Computed values

r²SCAN+rVV10 gives orthorhombic ordered Ba<sub>0.8</sub>Sr<sub>0.2</sub>S (space group Immm) a CBM effective mass of 0.45 m_0.
DFT-r2SCAN predicts that orthorhombic BaCo<sub>2</sub>Sn<sub>8</sub> (space group Cccm) has a computed E<sub>g</sub>^SOC of 0.00 eV.
r²SCAN+rVV10 gives triclinic C<sub>12</sub>H<sub>30</sub>O<sub>24</sub>Sm<sub>2</sub> (space group P-1) an elastic shear modulus of 9.3 GPa, an elastic modulus of 24.5 GPa, a negative ratio of transverse to axial strain of 0.31, a ρ<sub>calc</sub> of 2.23 g/cm3, a bulk modulus under hydrostatic loading of 20.0 GPa and a universal anisotropic index of 1.4.
DFT-PBEsol gives orthorhombic Ag<sub>7</sub>In (space group Fmmm) a DOS within ~0.2 eV of E<sub>F</sub> of 0.282 states/eV per atom, a Voigt–Reuss–Hill shear modulus of 30.34 GPa, a polycrystalline Young's modulus (Hill) of 83.52 GPa, a Poisson's ratio (Voigt–Reuss–Hill average) of 0.376, a longitudinal sound speed in the polycrystalline material of 3.816 km s⁻¹ and a transverse acoustic velocity v<sub>T</sub> in polycrystalline form of 1.699 km s⁻¹.